First-principles data

Ba3GaSb3 (Cmce) by the study of doping limits (r2SCAN+rVV10, against HSE06's band edges) => lowest Fermi level attainable by p-type doping, referenced to the VBM -0.15 eV, E_CBM − E_pin for n-type doping -0.27 eV
Ca₂GeO₄ (#55) by the study of doping limits (r2SCAN, against HSE06's band edges) => lowest Fermi level attainable by p-type doping, referenced to the VBM 1.42 eV, E_CBM − E_pin for n-type doping 0.83 eV
InCdSbTe (#25) by the study of doping limits (r2SCAN, against HSE06's band edges) => lowest Fermi level attainable by p-type doping, referenced to the VBM 0.09 eV
Bi₄O₇ (#2) by the study of doping limits (r2SCAN, against HSE06's band edges) => lowest Fermi level attainable by p-type doping, referenced to the VBM 0.61 eV
Al₂CS (#166) by the study of doping limits (r2SCAN+rVV10, against HSE06's band edges) => lowest Fermi level attainable by p-type doping, referenced to the VBM 0.62 eV, E_CBM − E_pin for n-type doping 0.26 eV, higher of the two doping limits, each measured into the gap from its band edge 0.62 eV
Mg3Te2I2 (P-3m1) by the study of doping limits (r2SCAN+rVV10, against HSE06's band edges) => lowest Fermi level attainable by p-type doping, referenced to the VBM 0.35 eV, E_CBM − E_pin for n-type doping 0.11 eV, higher of the two doping limits, each measured into the gap from its band edge 0.35 eV